Si10GeC [Cm, no. 8] by optB88-vdW (remark: doubtful: it includes the strain energy of another functional's geometry) -> mixing energy relative to Si5C and Si5Ge in the P3m1 structure -1.874 meV atom⁻¹